First-principles data

| Formula | Space group | Method | Remark | Result |
|---|---|---|---|---|
| AgAs2 | I4/mmm | PBE | - | volume of the conventional unit cell 128.3 Å³; number of atoms in the cell 6 |
| HfAlS2 | R-3m | r²SCAN | - | cell volume V (hexagonal axes, 12 atoms) 250.1 Å³; volume per atom 20.84 Å³ |
| Mo2RuIrO8 | Cmmm, #65 | PBE | - | unit cell volume 266.1 Å³; number of atoms in the cell 24 |
| tetragonal TiIr | - | r²SCAN | - | unit cell volume 29.74 Å³; number of formula units Z 1 |
| Ta3SbSe10 | Pmm2 | SevenNet-l3i5 (machine-learned potential) | - | volume of the unit cell 439.8 Å³; number of formula units Z 1 |
| niobium arsenide | I4_1md, #109 | PBE | - | volume of the unit cell 141.8 Å³; number of formula units Z 4 |
| silver antimony selenide | P3m1, #156 | PBEsol | - | cell volume 115.7 Å³; number of formula units Z 1 |
| La2ScIn3 | P4/mmm, #123 | r²SCAN | - | cell volume V 167.3 Å³; number of atoms in the cell 6 |
| TiMo3 | Fm-3m | r2SCAN+D3(BJ)-ATM | - | volume of the unit cell 247.0 Å³; number of atoms in the cell 16 |
| RbAlTe2 | I4/mcm, #140 | PBEsol | - | conventional cell volume 528.5 Å³; number of formula units Z 4; volume per atom 33.03 Å³ |
| potassium dihydrogen phosphate | Cc, #9 | r2SCAN+rVV10 | - | unit cell volume 375.7 Å³; number of atoms in the cell 32; volume per atom 11.74 Å³ |
| indium(I) selenide | C2/m, #12 | PBEsol | - | volume of the conventional unit cell (Z = 4) 317.6 Å³; volume per atom 26.47 Å³ |
| HfNbMo2C4 | Cmmm, #65 | r2SCAN+SOC | - | cell volume 176.5 Å³; number of formula units Z 2 |
| K4BaPu3O12 | Im-3m, #229 | r²SCAN | - | cell volume 666.0 Å³; number of formula units Z 2 |
| AgInTe2 | R3m | PET-MAD-S 1.6 (machine-learned potential) | - | unit cell volume (hexagonal axes, 12 atoms) 409.5 Å³ |
| MgMnPd4Au2N2 | I4/mmm, #139 | HISS | not the ground state | conventional cell volume 277.6 Å³; number of atoms in the cell 20 |